Ba3ZnO4 in #167 by ensemble Monte Carlo (on r2SCAN's valleys corrected by HSE06) (remark: with couplings borrowed from higher states) -> maximum of the electron velocity–field curve 0.87 10⁷ cm/s, field E at which electron v_d reaches 90% of v_max 990 kV/cm, μ_e along the field (Monte Carlo) 17 cm²/Vs, average electron energy at 20 kV/cm 0.041 eV, average electron velocity over the first 50 nm at 20 kV/cm 0.03 10⁷ cm/s, electron drift velocity at 20 kV/cm 0.0323 10⁷ cm/s
Zn4B6O13 in #217 by ensemble Monte Carlo (on r2SCAN's valleys corrected by HSE06) -> maximum of the electron velocity–field curve 1.45 10⁷ cm/s, field E at which electron v_d reaches 90% of v_max 700 kV/cm, μ_e along the field (Monte Carlo) 82 cm²/Vs, average electron energy at 300 kV/cm 0.087 eV, average electron velocity over the first 50 nm at 300 kV/cm 1.003 10⁷ cm/s, electron drift velocity at 300 kV/cm 1.03 10⁷ cm/s
Cd5P2I4 in Cm, bands: hse06, direction: fastest, kelvin: 300, field: 100, length: 50 by ensemble Monte Carlo (on r2SCAN's valleys corrected by HSE06) -> maximum of the electron velocity–field curve 1.18 10⁷ cm/s, field E at which electron v_d reaches 90% of v_max 30 kV/cm, electric field at peak electron drift velocity 38 kV/cm, electron drift velocity reduction from E_peak to 2E_peak 33 %, electron drift velocity at 100 kV/cm 0.65 10⁷ cm/s, average electron energy at 100 kV/cm 0.803 eV